Crystal & Space group & Functional & Remark & Result \\
\hline
Ti$_{3}$PbO & Pm-3m & rVV10+SOC & another spin order may be lower & magnetic moment 1.98 μB/formula unit \\
tetragonal U$_{3}$Si & - & r²SCAN & - & magnetic moment 1.74 μB per formula unit \\
CeRu4Si4 & I4/mmm, tetragonal & r²SCAN & - & net moment per formula unit 0.00 μB \\
Cr$_{3}$C$_{2}$ & Pnma & r2SCAN0 & in its own antiferromagnetic order & magnetic moment 0.00 μB per formula unit \\
In$_{4}$SbAsP$_{2}$ & C2 & r2SCAN+rVV10 & - & M$_{tot}$ 0.00 μB per formula unit \\
CrTi$_{3}$MoN$_{5}$ & I4mm & GGA-PBEsol & not the ground state & magnetic moment 2.12 μB per formula unit \\
U$_{3}$O$_{8}$ & Cmmm & r2SCAN+U & - & magnetic moment per formula unit 0.00 μB \\
ScMgPt$_{2}$ & P4/mmm & r2SCAN+rVV10 & - & net moment 0.00 μB/formula unit \\
Ga$_{2}$GeO$_{5}$ & Pnnm & HSE & - & total magnetic moment per formula unit 0.00 μB \\
CaZnMoO5 & C2/m & r2SCANh & - & total magnetic moment per formula unit 0.00 Bohr magnetons \\
LiMg$_{3}$AlTeSe$_{4}$ & R-3m & r2SCAN+rVV10 & - & net moment per formula unit 0.00 μB \\
rock-salt CoO & Fm-3m & GGA-PBE & in its own antiferromagnetic order & total magnetic moment 0.00 μB/formula unit \\
IrSb & P63/mmc & r2SCAN+rVV10 & - & net magnetic moment 0.00 μB/formula unit \\
Nb$_{2}$CoAl$_{4}$ & Cm & DFT-LDA & - & total magnetic moment 0.35 μB/formula unit \\
CaZr(BO3)2 & R-3 & r²SCAN & - & net moment per formula unit 0.00 μB \\
Fe$_{3}$Co$_{2}$Pt & Cmmm & GGA-PBE & another spin order may be lower & total magnetic moment 12.39 μB/formula unit \\